WC predicts that KAg2PCl6 (space group R3) (+1% biaxial strain in the (0001) plane) has a calculated smallest direct gap of 2.694 eV.

HSE06+D3 predicts that C8H10N14O4 (space group P-1) (+1% biaxial strain parallel to (001)) has a calculated smallest direct gap of 3.456 eV.

CAM-B3LYP predicts that CsCa2TaO5 (space group Immm) has a calculated smallest direct gap of 8.132 eV, a shear modulus (Hill average) of 61.11 GPa, a Young's modulus (Hill average) of 156.1 GPa, a Poisson's ratio (Hill average) of 0.277, a longitudinal speed of sound in a polycrystal of 5.856 km/s and a transverse speed of sound in a polycrystal of 3.252 km/s.

PBE0 predicts that Cs2GeCl5Br (space group I4mm) has a calculated smallest direct gap of 3.783 eV.

HSE06 gives the (100) facet of alpha-YSF (9.3 Å thick film) a calculated smallest direct gap of 2.980 eV.

HSE06 predicts that BaCaPCl (space group R3m) has a calculated smallest direct gap of 2.243 eV.

r2SCAN gives ZrSe2O6 (space group P-3m1) (+3% biaxial strain in the (0001) plane) a calculated smallest direct gap of 4.424 eV.

PBEsol+D3(BJ) gives AgCuIn2S4 (silver copper indium sulfide) (space group I-42m) (+1.12% [001]/[110] shear strain) (remark: doubtful: the gap is so narrow that the bands may be crossed or inverted) a calculated smallest direct gap of 0.130 eV.

TASK predicts that Na2Ga2OSe3 (space group C2) (ε_[010] = -0.5%, uniaxial) has a calculated smallest direct gap of 3.693 eV.

SCAN gives PbHg2MgTe4 (lead mercury magnesium telluride) (space group I-4) a calculated smallest direct gap of 1.340 eV.

LDA gives Sr3Ti2SnO9 (space group P-3m1) (-3.6% uniaxial strain along [11-20]) a calculated smallest direct gap of 2.650 eV.

PBEsol predicts that TiSnSe4 (space group P2221) has a calculated smallest direct gap of 1.022 eV.